DFT results

Formula & Space group & Theory & Result \\
\hline
rock-salt scandium monosulphide & Fm$\bar{3}$m & PET-OMat-S (machine-learned potential) & unit cell volume (Z = 4) 142.4 Å³ \\
Ti2TaMoSi4 & Pmm2 & GGA-PBEsol & unit cell volume (Z = 1) 117.9 Å³ \\
MoSiC2 & P3m1 & GGA-PBE & unit cell volume 46.93 Å³; number of formula units Z 1; volume per atom 11.73 Å³ \\
Co$_3$Al$_5$O$_{12}$ & R3 & r2SCAN meta-GGA & unit cell volume (hexagonal axes) 510.0 Å³; number of atoms in the cell 60 \\